* tetragonal bismuth cobaltite: r²SCAN+U fit to orders, Monte Carlo Néel temperature TN from a fit to the energies of magnetic orderings 354 K [measured: Néel temperature = 470 K (perovskite, approximate, C-type order)]
* Hf3WO8 (space group C222): DFT-PBEsol lowest zone-center optical phonon frequency (negative if imaginary) 84.51 1/cm
* inverse spinel magnesium gallate (space group Imma): hybrid DFT (HSE06) calculated direct band gap 4.55 eV, calculated density 5.35 g/cm3, energy relative to the most stable decomposition products 6 meV/atom [measured: MgGa2O4 (spinel, Fd-3m): density = 5.317 g/cm³ (single crystal, X-ray density)]
* Pt2Si (space group I4/mmm), +1.12% shear strain between [100] and [001]: SevenNet-l3i5 (machine-learned potential) (remark: doubtful: this method may have relaxed the cell to another structure than the given one) lowest zone-center optical phonon frequency (negative if imaginary) 126.5 1/cm
* W4Mo (space group I4/m), wavelength: 633, thickness: 10: DFT (r2SCAN) minimum ħω_p over polarizations 7.34 eV, reflectance (633 nm) 55 %, plasmonic FOM (−Re ε/Im ε) at 633 nm 0.00, L* 80, a* (+ red, − green) -2, b* 3
* LiZnNbO4 (space group P4122): DFT (r2SCAN) formation enthalpy -2.47 eV/atom
* rhombohedral indium telluride (In₇Te₁₀) (space group R32): r²SCAN+rVV10 formation enthalpy -0.42 eV/atom
* tetragonal cesium manganese vanadium sulfide (CsMnVS₄) (space group I-4): DFT (r2SCAN) calculated density 3.04 g/cm3, energy relative to the most stable decomposition products 9 meV/atom, cohesive energy 4.08 eV/atom